Computed values

At the r2SCAN+U shifted to the HSE06 gap level, Sr<sub>3</sub>CoTi<sub>2</sub>O<sub>9</sub> (P-3m1) shows a refractive index at 589 nm (across c) of 2.70 and a refractive index at 589 nm (along c) of 2.69.
According to DFT-HSE06, Cs4Na3CeF12 (Im-3m) has a theoretical gap of one spin of 3.78 eV.
At the DFT-r2SCAN level, MgNi3Al2 (P4/mmm) shows an electrons per atom (filled shells, Ni 3d) of 9.0, a band centre from the Fermi level (filled shells, Ni 3d) of -2.15 eV, an electrons per atom (filled shells, Al 3p) of 2.5 and a band centre from the Fermi level (filled shells, Al 3p) of -4.35 eV.
According to DFT-r2SCAN, Pd<sub>2</sub>Sb (Cmc2<sub>1</sub>) has an electrons per atom (filled shells, Pd 4d) of 9.4, a band centre from the Fermi level (filled shells, Pd 4d) of -3.17 eV, an electrons per atom (filled shells, Sb 5s) of 1.6, a band centre from the Fermi level (filled shells, Sb 5s) of -10.17 eV, an electrons per atom (filled shells, Sb 5p) of 3.3 and a band centre from the Fermi level (filled shells, Sb 5p) of -4.32 eV.
At the DFT-r2SCAN level, Y<sub>7</sub>Rh<sub>2</sub>S<sub>2</sub> (Imm2) shows a width of hyperbolic range of 0.00 eV and a mean interband ε2 from 800 to 2500 nm of 33.
At the r2SCAN+rVV10 level, boron at an interstitial site (B<sub>i</sub>) in Pb<sub>3</sub>SnTe<sub>4</sub> (P4/mmm) shows a binding energy of one added B atom of -3.11 eV, a volume that one added B atom takes up of 18.8 Å³ and a change of the cell's net moment with one B atom added of 0.00 μB.
According to HSE06 with spin–orbit coupling, electrons in kesterite Ag<sub>2</sub>ZnSiSe<sub>4</sub> has a Seebeck coefficient at 300 K (doping 1e+18 per cm³) of -255 μV/K, a Seebeck coefficient at 300 K (doping 1e+19 per cm³) of -94 μV/K and a Seebeck coefficient at 300 K (doping 1e+20 per cm³) of -25 μV/K.
At the DFT-r2SCAN level, Ba<sub>3</sub>Y<sub>2</sub>O<sub>6</sub> (I4/mmm) shows a volume of 18.7 Å³/atom.
At the r2SCAN+rVV10 with HSE06 band edges level, P4/nmm SnO(001) on F-43m InP(100) shows a valence offset (film less substrate) of 0.711 eV and a conduction offset (film less substrate) of -0.429 eV.
At the r2SCAN+rVV10 level, InIrO4 (P21/c) shows a net magnetic moment of 0.00 μB/atom.
At the DFT-r2SCAN level, Pt<sub>5</sub>Be<sub>4</sub>Zn (P4/mmm) shows a states at the Fermi level per eV per atom of its element (Pt 5d) of 0.14 and a states at the Fermi level per eV per atom of its element (Zn 3d) of 0.008.
According to r2SCAN shifted to the HSE06 gap, YBiGeO<sub>5</sub> (Pbca) has a refractive index at long wavelengths of 2.00, an electronic permittivity of 4.01, a refractive index at 589 nm of 2.05, a birefringence at long wavelengths of 0.012, a birefringence at 589 nm of 0.014 and a Abbe number of 31.